Calculated properties

With r2SCAN+rVV10, we obtain for LiSnP (P3m1) a hole eff. mass (directional harmonic avg.) of 0.421 m0. With r2SCAN+SOC, we obtain for Ge2NiCl6 (P-3) a hole eff. mass (directional harmonic avg.) of 2.271 m0, a highest spin magnetic moment among all atomic sites of 1.598 μ_B and a largest single-atom μ_orb (magnitude) of 0.084 μ_B. With GGA-PBEsol, we obtain for GaB2N2P (I-4m2) a hole eff. mass (directional harmonic avg.) of 0.329 m0, a Voigt–Reuss–Hill shear modulus of 164.6 GPa, a VRH Young's modulus of 393.1 GPa, an elastic constant C11 of 450.6 GPa and an elastic constant C12 of 38.27 GPa. With rev-vdW-DF2, we obtain for WMo2Se4Te2 (P3m1) (uniaxial strain ∥ [11-20]: +3.6%) a hole eff. mass (directional harmonic avg.) of 0.676 m0, a strain-induced change in total energy of 12.10 meV/atom and an axial stress under uniaxial loading (tensile positive) of 4.593 GPa. Calculations on Li2ReBr6 (R-3) with BEEF-vdW (remark: not the ground state; doubtful) yield a hole eff. mass (directional harmonic avg.) of 2.307 m0. With r2SCAN meta-GGA, we obtain for ScAlBr6 (Fm-3m) (remark: doubtful) a hole eff. mass (directional harmonic avg.) of 1.044 m0. With mBJ, we obtain for In4SiO8 (C2/m) (at 12 GPa) (remark: doubtful) a hole eff. mass (directional harmonic avg.) of 6.088 m0. Calculations on Mg3WO6 (R3) with TASK yield a hole eff. mass (directional harmonic avg.) of 1.995 m0. With GGA-PBEsol, we obtain for rhombohedral lanthanum gallate (R-3c) (strained +3.6% in shear between [0001] and [1-100]) a hole eff. mass (directional harmonic avg.) of 1.280 m0, a strain-induced change in total energy of 3.409 meV/atom and a shear component of the stress tensor of 2.699 GPa. With r2SCAN+rVV10, we obtain for C5FeO5 (C2/c) (at 4 GPa) (remark: doubtful) a hole eff. mass (directional harmonic avg.) of 5.189 m0. Calculations on C7H8Cl2O4 (C2) (at 2 GPa) with r2SCAN+D3(BJ)-ATM (remark: doubtful) yield a hole eff. mass (directional harmonic avg.) of 7.671 m0. With r2SCAN meta-GGA, we obtain for Mg3Zn4Te7 (R3m) a hole eff. mass (directional harmonic avg.) of 0.350 m0. With rVV10, we obtain for C12H36Cl12O6S6Tc3 (P-1) (at 3 GPa) (remark: doubtful) a hole eff. mass (directional harmonic avg.) of 4.879 m0. With r2SCAN meta-GGA, we obtain for PbCu2GeO4 (I222) a hole eff. mass (directional harmonic avg.) of 1.142 m0. Calculations on LiLu2TaO6 (P2_1/c) with GGA-PBEsol (remark: doubtful) yield a hole eff. mass (directional harmonic avg.) of 2.762 m0. With LAK, we obtain for ordered BeSiP1.5Sb0.5 (C2) a hole eff. mass (directional harmonic avg.) of 0.297 m0. Calculations on ordered Mg0.2Cd0.4Zn0.4O (Cc) with GGA-PBEsol (remark: doubtful) yield a hole eff. mass (directional harmonic avg.) of 0.324 m0. Calculations on ordered Rb0.5Li0.5AgTe (P-3m1) with GGA-PBEsol yield a hole eff. mass (directional harmonic avg.) of 0.189 m0. Calculations on Cs2HOCl (P2_1/m) with r2SCAN meta-GGA (remark: doubtful) yield a hole eff. mass (directional harmonic avg.) of 4.306 m0. With mTASK, we obtain for Al2S2Se (Immm) a hole eff. mass (directional harmonic avg.) of 0.552 m0. With PBEsol+D3(BJ), we obtain for Li2BaSiO4 (lithium barium orthosilicate) (I-42m) (under biaxial strain of +2% in the (100) plane) (remark: doubtful) a hole eff. mass (directional harmonic avg.) of 1.185 m0. Calculations on In3GaSe4Te4 (P1) with HSE06 hybrid DFT yield a hole eff. mass (directional harmonic avg.) of 0.409 m0. Calculations on C5H4N2O3Se2 (P-1) with mTASK (remark: doubtful) yield a hole eff. mass (directional harmonic avg.) of 3.058 m0. Calculations on ordered Cs0.25Rb0.25Li0.5Br (Imm2) (strained +3.6% in shear between [100] and [010]) with optPBE-vdW (remark: doubtful) yield a hole eff. mass (directional harmonic avg.) of 1.302 m0. Calculations on GaAl2As2Bi (Cm) with r2SCAN meta-GGA (remark: doubtful) yield a hole eff. mass (directional harmonic avg.) of 0.114 m0. With GGA-PBEsol, we obtain for Li2CuTaS4 (Pc) (remark: doubtful) a hole eff. mass (directional harmonic avg.) of 1.696 m0. With GGA-PBEsol, we obtain for NaAl2S3I (Cm) (same cell size and shape as AgAl2S3I) (remark: doubtful) a hole eff. mass (directional harmonic avg.) of 0.762 m0. Calculations on Sr3Ti2GeO9 (P-3m1) with GGA-PBEsol (remark: doubtful) yield a hole eff. mass (directional harmonic avg.) of 1.076 m0. Calculations on SrZn7O8 (P3m1) with GGA-PBEsol yield a hole eff. mass (directional harmonic avg.) of 0.551 m0. With GGA-PBEsol, we obtain for CsS3Cl (R3m) (remark: doubtful) a hole eff. mass (directional harmonic avg.) of 7.186 m0. Calculations on As2S2Se (R3m) (+1% (0001) biaxial strain, out-of-plane dimension fixed) with PBEsol+D3 yield a hole eff. mass (directional harmonic avg.) of 0.483 m0. Calculations on CaSb2O4 (I4/mmm) with DFT-LDA yield a hole eff. mass (directional harmonic avg.) of 1.881 m0.